Simulation summary

Sn3Hf3N8 (R-3m, rhombohedral) / PBE / volume of the conventional unit cell (hexagonal axes, 42 atoms) 571.1 Å³
tetragonal GeO2 / r2SCAN / unit cell volume 56.07 Å³ / number of atoms in the cell 6
Ca3LaHfTa3O14 (R-3m) / r2SCAN / volume of the unit cell (hexagonal axes, Z = 3) 875.2 Å³
Zr3B4H3 (R-3m, rhombohedral) / PBE / unit cell volume (hexagonal axes, Z = 3) 267.3 Å³
KLi2As (R-3m) / PET-OMAD-S+D3(BJ) (machine-learned potential) / volume of the conventional unit cell (hexagonal axes) 254.1 Å³ / number of formula units Z 3
TiSi4C5 (R3m) / PET-OMat-S (machine-learned potential) / cell volume V (hexagonal axes) 331.6 Å³ / number of atoms in the cell 30
Pb2STe (Amm2, orthorhombic) / rev-vdW-DF2 / unit cell volume 241.0 Å³ / number of formula units Z 2
Co6CrY (P4/mmm, tetragonal) / PET-OMat-S (machine-learned potential) / unit cell volume 98.99 Å³ / number of atoms in the cell 8
ZnCdPt2 (P4/mmm, tetragonal) / LDA / volume of the unit cell (4 atoms) 59.20 Å³
Mn6AlBSb (P-6) / PBE / cell volume V 113.2 Å³ / number of atoms in the cell 9
CsH2N (P21/m, monoclinic) / PBEsol / cell volume (Z = 2) 137.1 Å³
Ga3N2As (Imm2) / PBEsol / volume of the unit cell (12 atoms) 173.2 Å³
AuCrS2 (R-3m) / r2SCAN / unit cell volume (hexagonal axes, Z = 3) 231.4 Å³
ZnRh3Nb2 (P4/mmm, tetragonal) / r2SCAN / volume of the unit cell 89.43 Å³ / number of atoms in the cell 6
GeIrO4 (P21/c, monoclinic) / r2SCAN / unit cell volume (12 atoms) 120.2 Å³
Pa3LiO8 (I4/mmm, tetragonal) / B3LYP / cell volume (24 atoms) 307.4 Å³